DFT results

compound & symmetry & case & theory & remark & result & measured \\
\hline
strontium platinum zinc nitride (Sr$_{2}$PtZnN) & #123 & - & MACE-MPA-0 (machine-learned potential) & - & Hill shear modulus 23.91 GPa; Hill Young's modulus E$_{H}$ 61.53 GPa; elastic tensor component C$_{11}$ 72.90 GPa; elastic tensor component C$_{12}$ 10.53 GPa; elastic tensor component C$_{13}$ 38.49 GPa; elastic tensor component C$_{33}$ 169.9 GPa & - \\
BaCuO2 & P4/mmm & neutral O vacancy, 32-atom cell, from the pure elements & GAM & doubtful: it includes the strain energy of another functional's geometry & E$_{f}$ 1.24 eV & - \\
GeSe$_{2}$Zn & #156 & - & r2SCAN + spin-orbit coupling & - & thermoelectric power of the undoped crystal at 600 K -388 μV/K; thermoelectric power of the undoped crystal at 900 K -266 μV/K & - \\
HgS & I-4m2 & - & v2-sregTM & - & computed bandgap 0.00 eV & HgS (P3121): band gap 2.1 eV (red form) \\